Computed values

ScNi8In3 in P3m1
functional: r2SCAN
zz component of the Sc electric-field-gradient tensor in its principal axis system: -0.78 ×10²¹ V/m²
η of the EFG at Sc: 0.00
Sc quadrupolar coupling constant C_Q (absolute value): 4.15 MHz
highest-frequency Sc NQR line: 0.890 MHz

EuMgF4 in #63
functional: r2SCAN
zz component of the Eu electric-field-gradient tensor in its principal axis system: 17.3 ×10²¹ V/m²
η of the EFG at Eu: 0.52
Eu quadrupolar coupling constant C_Q (absolute value): 377 MHz
highest-frequency Eu NQR line: 108 MHz
zz component of the Mg electric-field-gradient tensor in its principal axis system: 1.09 ×10²¹ V/m²
η of the EFG at Mg: 0.02

CaBi2Cu2O4Te2 in I4/mmm
functional: r2SCAN+rVV10
zz component of the O electric-field-gradient tensor in its principal axis system: 8.64 ×10²¹ V/m²
η of the EFG at O: 0.94
O quadrupolar coupling constant C_Q (absolute value): 5.35 MHz
highest-frequency O NQR line: 1.43 MHz
zz component of the Te electric-field-gradient tensor in its principal axis system: -20.9 ×10²¹ V/m²
η of the EFG at Te: 0.00

SbP4O12 in #4
functional: r2SCAN
zz component of the Sb electric-field-gradient tensor in its principal axis system: -12.3 ×10²¹ V/m²
η of the EFG at Sb: 0.15
Sb quadrupolar coupling constant C_Q (absolute value): 162 MHz
highest-frequency Sb NQR line: 48.4 MHz